First-principles data

[r²SCAN] RbSbTe₂ (R3m): hole eff. mass (directional harmonic avg.) = 0.944 mₑ
[OFR2] Cu₂ZnSiS₂Se₂ (Fmm2): hole eff. mass (directional harmonic avg.) = 0.416 mₑ
[r²SCAN] FrYSe₂ (R3̄m): hole eff. mass (directional harmonic avg.) = 0.500 mₑ
[rev-vdW-DF2] GeGaAsS (P3m1): hole eff. mass (directional harmonic avg.) = 0.281 mₑ, G_VRH = 20.83 GPa, polycrystalline Young's modulus (Hill) = 51.37 GPa, elastic stiffness coefficient c11 = 108.8 GPa, elastic stiffness coefficient c12 = 23.82 GPa
[GLLB-SC] defect chalcopyrite CdAl2Te4 (I-4): hole eff. mass (directional harmonic avg.) = 0.386 mₑ
[rVV10] C₆H₁₃ClN₂ (Cmc2₁) (remark: doubtful): hole eff. mass (directional harmonic avg.) = 6.447 mₑ
[PBEsol] Ga2SeTe2 (Cc): hole eff. mass (directional harmonic avg.) = 0.329 mₑ, G_VRH = 18.04 GPa, polycrystalline Young's modulus (Hill) = 44.25 GPa, Poisson's ratio (Voigt–Reuss–Hill average) = 0.226, polycrystalline longitudinal elastic wave velocity v_l = 3.064 km/s
[r²SCAN+rVV10] Sb₂STe₂ (R3̄m), two-dimensional structure, 1-layer slab: hole eff. mass (directional harmonic avg.) = 0.248 mₑ
[GLLB-SC] Pb₂MgS₂Se (P3̄m1): hole eff. mass (directional harmonic avg.) = 0.287 mₑ
[r²SCAN] MgInGaTe2S2 (P1): hole eff. mass (directional harmonic avg.) = 0.415 mₑ
[LDA] AgCuZnSiSe₄ (I4̄): hole eff. mass (directional harmonic avg.) = 0.806 mₑ
[rev-vdW-DF2] CTe₂ (P4₂/mnm): hole eff. mass (directional harmonic avg.) = 0.480 mₑ
[MS-B86bl] ordered CsMg₀.₅Cd₀.₅Sb₀.₇₅As₀.₂₅ (Fmm2), external pressure of 1.5 GPa: hole eff. mass (directional harmonic avg.) = 0.400 mₑ
[HSE06] LaHfSbO₆ (P312) (remark: doubtful): hole eff. mass (directional harmonic avg.) = 3.049 mₑ
[MGGAC] KBi₂NbO₆ (C2/m) (remark: doubtful): hole eff. mass (directional harmonic avg.) = 2.422 mₑ
[r²SCAN] Hf₃PtS₇Te (R3m): hole eff. mass (directional harmonic avg.) = 0.992 mₑ